Calculated properties

Zr5In3 in Cmmm, Mg substituting for In (next to 4 In and 8 Zr), 16.7% Mg / r²SCAN / D(E) averaged from about 0.4 eV below to about 0.4 eV above E_F 0.873 states/eV per atom
IrNi3Cu2 in P-3m1 / HSEsol / D(E) averaged from about 0.4 eV below to about 0.4 eV above E_F 0.333 states/eV per atom / spin polarisation near the Fermi level -44.63 % / maximum spin magnetic moment on a single atom 1.122 μ_B
Ti2NbSn in Fm-3m, In substituting for Sn, 1 in 8 / HSE / D(E) averaged from about 0.4 eV below to about 0.4 eV above E_F 0.605 states/eV per atom
In2Ga2BAs5 in R3m / SCAN / D(E) averaged from about 0.4 eV below to about 0.4 eV above E_F 0.043 states/eV per atom